Computed values

DFT-PBEsol gives Zn3FeS4 in I-42m a B$_{0}$ of 78 GPa.
DFT-HSE06 predicts that rhombohedral ordered LiMg$_{0.5}$Cd$_{0.5}$N in R3m, #160 has a calculated band gap E$_{g}$ of 1.48 eV.
r2SCAN+rVV10 predicts that trigonal Y$_{3}$Se$_{2}$ in P$\bar{3}$m1, #164 has a CIELAB lightness L* of 79, a CIELAB a* (+ red, − green) of -5, a b* (CIELAB color) of 31 and a chroma C* of 31.
DFT-r2SCAN gives monoclinic CeTi$_{2}$O$_{6}$ in C2/c, #15 (for T = 300 K) a κ$_{lat}$ of 3.0 W m⁻¹ K⁻¹, a κ$_{lat}$ without phonon-isotope scattering of 3.0 W m⁻¹ K⁻¹, a phonon thermal conductivity for a grain size of 100 nm of 2.5 W m⁻¹ K⁻¹, a phonon thermal diffusivity D$_{ph}$ of 1.1 mm²/s, a ρc_v of 2.71 MJ/(m³ K) and an anharmonic linewidth/frequency (heat-capacity-weighted, %) of 3.6.
r2SCAN+rVV10 gives monoclinic Pu(SO$_{4}$)(TeO$_{3}$) in P2$_{1}$/c, #14 a modulus of elasticity in shear of 38.2 GPa, a Young modulus of 94.8 GPa, a Poisson ratio of 0.24, a crystal density of 6.59 g cm⁻³, a B of 56.3 GPa and a universal elastic anisotropy index of 0.66.
DFT-r2SCAN predicts that a (100)-oriented surface of tetragonal SrMgSbF in P4/nmm, #129 (top layer SrMgSbF, then SrMgSbF) has a position of filled surface states above the valence band edge of 0.42 eV and a mean in-plane tensile surface stress of -0.6 N/m.
HSE06 with spin–orbit coupling gives electrons in CaAl2Si2-type BaMg2As2 in P-3m1 a Seebeck coefficient α for a doping density of 1e+18/cm³ at 900 K of -662 μV K⁻¹, a Seebeck coefficient α for a doping density of 1e+19/cm³ at 900 K of -464 μV K⁻¹, a Seebeck coefficient α for a doping density of 1e+20/cm³ at 900 K of -270 μV K⁻¹ and a Seebeck coefficient α for a doping density of 1e+21/cm³ at 900 K of -102 μV K⁻¹.
DFT-HSE06 gives hexagonal Ce₂S₃Se₃U in P6̄2m, No. 189 a calculated band gap E$_{g}$ of 0.00 eV.
r2SCAN+rVV10 gives AgAu2SnTe4 in I-42m a formation energy per atom of -0.06 eV/atom.
DFT-r2SCAN gives hexagonal YZnGa in P$\bar{6}$m2, #187 a resistivity–mean free path product along the worst axis of 15.3 ×10⁻¹⁶ Ω m².
r2SCAN+rVV10 predicts that Cs3Sc2CrTe6 in C2/m has an onset of opposite-spin states below the top of the valence band of 0.07 eV and a conduction band edge splitting ΔE$_{c}$ between spin channels of 0.29 eV.
DFT-PBEsol predicts that a neutral O vacancy (site 2 of 4) in BaCaSn2O6 in Pmn21 (40-atom cell) has a calculated maximum gap around the Fermi energy of 0.911 eV and a calculated energy gap between occupied and unoccupied states of 0.911 eV.